| crystal | symmetry | functional | result |
|---|---|---|---|
| KAg2PS4 | I-42m | DFT (r2SCAN) | energy above the ground-state hull 0.0 meV atom⁻¹; E_coh 3.32 eV atom⁻¹; ρ 3.79 g cm⁻³ |
| C17H15NO4S | P-1 | r²SCAN+rVV10 | energy above the ground-state hull 228 meV atom⁻¹; E_coh 5.07 eV atom⁻¹; ρ 1.56 g cm⁻³ |
| FrCl (francium chloride) | Fm-3m | r²SCAN+rVV10 | energy above the ground-state hull 48 meV atom⁻¹; ρ 4.86 g cm⁻³; SOC-corrected formation energy -2.220 eV atom⁻¹ |
| PuPdO4 | P21/c | DFT (r2SCAN) | energy above the ground-state hull 107 meV atom⁻¹; E_coh 5.02 eV atom⁻¹; ρ 8.55 g cm⁻³; SOC-corrected formation energy -1.956 eV atom⁻¹ |
| RuRb2CsF6 | Pmmn | DFT (r2SCAN) | energy above the ground-state hull 35 meV atom⁻¹; E_coh 3.96 eV atom⁻¹; ρ 3.99 g cm⁻³ |
| BaY2GeN4 | Cmcm | DFT (r2SCAN) | energy above the ground-state hull 64 meV atom⁻¹; E_coh 5.42 eV atom⁻¹; ρ 5.95 g cm⁻³ |
| Zn3O(SO4)2 (zinc oxysulfate) | P21/m | DFT (r2SCAN) | energy above the ground-state hull 6 meV atom⁻¹; E_coh 4.13 eV atom⁻¹; ρ 3.89 g cm⁻³ |
| Th2CeBa3As6 | C2/m | r²SCAN+rVV10 | energy above the ground-state hull 10 meV atom⁻¹; E_coh 5.06 eV atom⁻¹; ρ 6.47 g cm⁻³; SOC-corrected formation energy -1.557 eV atom⁻¹ |
| Mg2NaCsAs2 | P4mm | r²SCAN+rVV10 | energy above the ground-state hull 42 meV atom⁻¹; E_coh 2.72 eV atom⁻¹; ρ 3.43 g cm⁻³ |
| MnBaSbF | P4/nmm | r²SCAN+rVV10 | energy above the ground-state hull 0.0 meV atom⁻¹; E_coh 4.44 eV atom⁻¹; ρ 5.72 g cm⁻³; SOC-corrected formation energy -2.101 eV atom⁻¹ |
| IrCdF6 | R-3 | DFT (r2SCAN) | energy above the ground-state hull 0.0 meV atom⁻¹; E_coh 3.66 eV atom⁻¹; ρ 6.22 g cm⁻³; SOC-corrected formation energy -2.006 eV atom⁻¹ |
| MgSrK2Br6 | P21/c | r²SCAN+rVV10 | energy above the ground-state hull 29 meV atom⁻¹; E_coh 3.47 eV atom⁻¹; ρ 3.50 g cm⁻³ |
| IrScBiO6 | P-31c | DFT (r2SCAN) | energy above the ground-state hull 39 meV atom⁻¹; E_coh 5.12 eV atom⁻¹; ρ 7.64 g cm⁻³; SOC-corrected formation energy -1.682 eV atom⁻¹ |
| C24H19NO5S | P1 | r²SCAN+rVV10 | energy above the ground-state hull 296 meV atom⁻¹; E_coh 5.13 eV atom⁻¹; ρ 1.50 g cm⁻³ |
| Ta2YCs3O8 | P-3m1 | DFT (r2SCAN) | energy above the ground-state hull 24 meV atom⁻¹; E_coh 6.10 eV atom⁻¹; ρ 5.61 g cm⁻³; SOC-corrected formation energy -2.903 eV atom⁻¹ |
| BaHfSe3 | P-1 | r²SCAN+rVV10 | energy above the ground-state hull 43 meV atom⁻¹; E_coh 5.30 eV atom⁻¹; ρ 6.48 g cm⁻³; SOC-corrected formation energy -1.899 eV atom⁻¹ |